Calculated properties

LaCeMo2O8 (I-4) by r2SCAN+U -> conduction-band density-of-states effective mass 2.6 m_0, N_C (300 K) 1e+20 per cm³, gap to the next-higher conduction band in the same spin channel 0.01 eV, absolute energy difference between the majority- and minority-spin conduction band edges 0.48 eV, m_h* 31 m_0, m_h* (DOS) 12 m_0
Hg3CdF8 (Pm-3m) by r²SCAN -> conduction-band density-of-states effective mass 0.35 m_0, N_C (300 K) 5.1e+18 per cm³, E_CB2 − E_CB1 3.85 eV, m_h* 9.3 m_0, m_h* (DOS) 18 m_0, effective DOS N_v (T = 300 K) 2e+21 per cm³
orthorhombic K2LiInP2 (Ibam, orthorhombic) by r2SCAN+rVV10 -> conduction-band density-of-states effective mass 0.44 m_0, N_C (300 K) 7.3e+18 per cm³, E_CB2 − E_CB1 0.04 eV, m_h* 0.96 m_0, m_h* (DOS) 1.5 m_0, effective DOS N_v (T = 300 K) 4.6e+19 per cm³
Ba2B5O9Cl (Pnn2) by r²SCAN -> conduction-band density-of-states effective mass 0.75 m_0, N_C (300 K) 1.6e+19 per cm³, E_CB2 − E_CB1 0.26 eV, m_h* 20 m_0, m_h* (DOS) 17 m_0, effective DOS N_v (T = 300 K) 1.8e+21 per cm³